| Formula | Space group | System | Method | Remark | Result |
|---|---|---|---|---|---|
| TaNiCu2 | Pmmn | - | DFT-r2SCAN | - | convex hull distance ΔE_hull 83 meV/atom; cohesive energy (E_coh) 5.16 eV/atom; total density of states (TDOS) at EF 0.51 per eV per atom; unrenormalized Sommerfeld coefficient γ0 4.84 mJ/(mol K²); mass density 11.98 g/cm^3; formation energy with SOC -0.063 eV/atom |
| LaCo2Ga3 | Cmcm | - | DFT-r2SCAN | - | convex hull distance ΔE_hull 32 meV/atom; cohesive energy (E_coh) 4.09 eV/atom; total density of states (TDOS) at EF 0.31 per eV per atom; unrenormalized Sommerfeld coefficient γ0 4.44 mJ/(mol K²); mass density 7.66 g/cm^3 |
| ErCo2In | Pmma | - | PBEsol, harmonic, at constant volume | - | isochoric heat capacity at T = 298 K from harmonic lattice dynamics (DFT-PBEsol) 95.6 J/(mol K) |
| V4P3 | C2/m | - | DFT-r2SCAN | - | convex hull distance ΔE_hull 12 meV/atom; cohesive energy (E_coh) 5.04 eV/atom; total density of states (TDOS) at EF 0.53 per eV per atom; unrenormalized Sommerfeld coefficient γ0 8.68 mJ/(mol K²); mass density 5.25 g/cm^3 |
| Ba2AgIn | P4/mmm | - | DFT-r2SCAN | - | convex hull distance ΔE_hull 52 meV/atom; cohesive energy (E_coh) 2.71 eV/atom; total density of states (TDOS) at EF 0.74 per eV per atom; unrenormalized Sommerfeld coefficient γ0 6.96 mJ/(mol K²); mass density 5.68 g/cm^3 |
| Hf6NiAl2 | Ama2 | - | r²SCAN+DMFT at 600 K with a fixed double counting | - | percentage of magnetic-ion-derived states at the poorer edge of the DMFT gap Eg, reported as 0 if Eg is zero or set by a wide band 0.00 %; electronic heat capacity coefficient by DMFT 17.01 mJ/(mol K²) |
| La5CoBi2 | Pbam | - | r²SCAN+rVV10 | - | convex hull distance ΔE_hull 0.0 meV/atom; cohesive energy (E_coh) 4.62 eV/atom; total density of states (TDOS) at EF 0.69 per eV per atom; unrenormalized Sommerfeld coefficient γ0 12.96 mJ/(mol K²); mass density 7.70 g/cm^3; formation energy with SOC -0.706 eV/atom |
| L21 TiCo2Al | - | [110] axis strained by +2%, remaining dimensions unchanged | PBEsol+DMFT | - | linear specific heat coefficient γ 19.584 mJ/(mol K²) |
| YAgAuZn | F-43m | - | DFT-r2SCAN | - | convex hull distance ΔE_hull 129 meV/atom; cohesive energy (E_coh) 3.40 eV/atom; total density of states (TDOS) at EF 0.63 per eV per atom; unrenormalized Sommerfeld coefficient γ0 5.96 mJ/(mol K²); mass density 9.81 g/cm^3; formation energy with SOC -0.441 eV/atom |
| Y4CuO7 | C2/m | - | PBEsol+DMFT | doubtful: the run may have ended in a false, metastable or unconverged electronic or spin state | linear specific heat coefficient γ 3.71 mJ/(mol K²) |
| Li2RhIn | F-43m | - | DFT-r2SCAN | - | convex hull distance ΔE_hull 0.0 meV/atom; cohesive energy (E_coh) 3.15 eV/atom; total density of states (TDOS) at EF 0.33 per eV per atom; unrenormalized Sommerfeld coefficient γ0 3.12 mJ/(mol K²); mass density 6.26 g/cm^3 |
| Tb2Cu(SO4)2(OH)4 | P21/c | - | DFT-r2SCAN | - | constant-volume heat capacity at 50 K 57 J/(mol K); constant-volume heat capacity at 100 K 136 J/(mol K); constant-volume heat capacity at 200 K 248 J/(mol K); constant-volume heat capacity at 298 K 321 J/(mol K); constant-volume heat capacity at 600 K 424 J/(mol K); constant-volume heat capacity at 1000 K 468 J/(mol K) |
| Pr2Ti2O5S2 | I4/mmm | - | DFT-r2SCAN | - | phonon entropy Sph(50 K) 14 J/(mol K); phonon entropy Sph(100 K) 59 J/(mol K); phonon entropy Sph(200 K) 161 J/(mol K); phonon entropy Sph(298 K) 244 J/(mol K); phonon entropy Sph(600 K) 416 J/(mol K); phonon entropy Sph(1000 K) 551 J/(mol K) |
| Y2NiSn3 | Cm | - | DFT-r2SCAN | - | convex hull distance ΔE_hull 85 meV/atom; cohesive energy (E_coh) 4.38 eV/atom; total density of states (TDOS) at EF 0.65 per eV per atom; unrenormalized Sommerfeld coefficient γ0 9.18 mJ/(mol K²); mass density 7.06 g/cm^3; formation energy with SOC -0.599 eV/atom |
| CoRh6Ga | C2/m | - | DFT-r2SCAN | - | convex hull distance ΔE_hull 32 meV/atom; cohesive energy (E_coh) 5.19 eV/atom; total density of states (TDOS) at EF 0.73 per eV per atom; unrenormalized Sommerfeld coefficient γ0 13.76 mJ/(mol K²); mass density 11.49 g/cm^3 |
| TiAl3 | P63/mmc | - | PBEsol+DMFT | - | linear specific heat coefficient γ 7.712 mJ/(mol K²) |